Formula, Space group, Functional, Result
CsCl-type AgLa, -, PBE, cell volume 56.18 Å³; number of formula units Z 1
PaO2F, P21/c, r2SCAN+rVV10, unit cell volume 214.9 Å³; number of atoms in the cell 16
LuNbO4, "P-4m2, #115", PET-OMat-S (machine-learned potential), volume of the unit cell 68.50 Å³; number of atoms in the cell 6
Ag2O3Ti, "C2/c, #15", r2SCAN+U, cell volume 645.6 Å³; number of formula units Z 8
CaCe3Rb3Se8, "R-3m, #166", r2SCAN+rVV10, volume of the unit cell (hexagonal axes) 1497 Å³; number of atoms in the cell 45; volume per atom 33.26 Å³
Sb3SiZr5, "P63/mcm, #193", r2SCAN, cell volume V 377.5 Å³; number of formula units Z 2
Al2CaMg2Tl4, "C2/m, #12", r2SCAN, volume of the conventional unit cell 444.1 Å³; number of atoms in the cell 18; volume per atom 24.67 Å³
CsI2In, "C2/c, #15", r2SCAN, volume of the unit cell (Z = 4) 831.4 Å³; volume per atom 51.96 Å³
AsMoTa, "P4/nmm, #129", r2SCAN+rVV10, cell volume V (Z = 2) 100.7 Å³
CoRh, "R-3m, #166", SevenNet-l3i5 (machine-learned potential), volume of the conventional unit cell (hexagonal axes) 75.10 Å³; number of atoms in the cell 6
HfMgO3, "Cmcm, #63", r2SCAN+D3(BJ), cell volume 219.0 Å³; number of atoms in the cell 20
LaGe2TaO8, I-4m2, SCAN, cell volume 304.7 Å³; number of formula units Z 2; volume per atom 12.70 Å³